Simulation summary

## Ni3Ti-type TiPd$_3$, Pd 3d core-level photoemission, reference: palladium, in space group 225
DFT (r2SCAN) results
binding energy with respect to E$_F$: 336.50 eV
BE shift: 1.42 eV
core-level shift in the initial-state approximation: 0.92 eV
final-state part of the XPS binding energy shift: 0.49 eV

## Pt$_7$Cu [Fm$\bar{3}$m]
the Boltzmann equation for a metal (on r2SCAN's electron-phonon coupling, with PBEsol's spin-orbit correction) results
conduction-electron mean free path at 300 K calculated with r2SCAN plus any correction for spin-orbit interaction: 5.3 nm
resistivity due to phonon scattering at 300 K, calculated with the r2SCAN functional and any correction for spin-orbit interaction: 14.22 uOhm cm
r2SCAN resistivity of a square wire of width 8 nm at 300 K, including any spin-orbit correction: 22.4 uOhm cm
Drude relaxation time at 300 K: 9.2 fs
resistivity anisotropy ρ$_{max}$/ρ$_{min}$ (r2SCAN, with any spin-orbit correction): 1.00
minimum over directions of the phonon-limited resistivity ρ at 300 K (r2SCAN, with SOC correction if any): 14.22 uOhm cm

## thortveitite (scandium pyrosilicate), $\mathrm{Re_{Sc}}$, on 1 of 8 sublattice sites
r2SCAN+rVV10 results
calculated widest gap in the density of states around E$_F$: 2.526 eV
calculated energy separation between the highest filled and lowest empty states: 1.107 eV

## PdNiGe [P4/nmm]
DFT-PBEsol results
DOS within ~0.2 eV of E$_F$: 0.167 states/eV per atom
Drude plasma energy ħω_p averaged over directions: 3.353 eV
basal-plane Drude plasma energy ħω_p: 3.404 eV
Drude ħω_p (c-axis component): 3.251 eV
product of resistivity and electron mean free path, averaged over directions: 27.46 10⁻¹⁶ Ω m²
resistivity–mean free path product in the basal plane: 25.80 10⁻¹⁶ Ω m²

## Ag2Cl2F [Cc]
DFT (r2SCAN) results
mean atomic volume: 20.2 Å³ per atom

## K$_2$CdSiSe$_4$ [I$\bar{4}$2m]
BEEF-vdW results
hole conductivity effective mass (directional harmonic mean): 1.468 m_0
Hill-averaged shear modulus G$_H$: 11.23 GPa
Young's modulus E in the Hill approximation: 28.64 GPa
elastic stiffness c11: 35.82 GPa
elastic stiffness c12: 11.92 GPa

## K$_2$CaCdSb$_2$ [P$\bar{4}$m2]
AM05 results
remark: doubtful
hole conductivity effective mass (directional harmonic mean): 0.328 m_0

## RbNaMnBr$_4$ [P2$_1$/m]
r2SCAN+U+rVV10 results
energy separation to the next valence band of the same spin: 0.34 eV